Computed values

At the r2SCAN, with independent particles level, Sr3MgTa2O9 (strontium magnesium tantalate) [#164] (gap: own) shows a highest principal refractive index n_max (λ → ∞) of 2.06 and a single-oscillator energy E0 of 8.2 eV.
At the r2SCAN with the gap of HSE06, with independent particles level, C3In2N6 [#167] shows a highest principal refractive index n_max (λ → ∞) of 2.38 and a single-oscillator energy E0 of 6.9 eV.